First-principles data

monoclinic Rb3TlCl6 (P21/c) | r²SCAN+rVV10 | convex hull distance ΔE_hull 0.0 meV atom⁻¹ | E_coh per atom 3.10 eV atom⁻¹ | density 3.65 g cm⁻³ | formation energy with SOC -1.818 eV atom⁻¹
LiGdOS (P4/nmm) | r2SCAN | convex hull distance ΔE_hull 41 meV atom⁻¹ | E_coh per atom 5.51 eV atom⁻¹ | density 5.50 g cm⁻³
trigonal Cs2Pu(PO4)2 (P-3m1) | r²SCAN+U | convex hull distance ΔE_hull 0.0 meV atom⁻¹ | density 4.40 g cm⁻³
rhombohedral Li2MnGeBr6 (R3) | r²SCAN+U+rVV10 | convex hull distance ΔE_hull 32 meV atom⁻¹ | density 4.14 g cm⁻³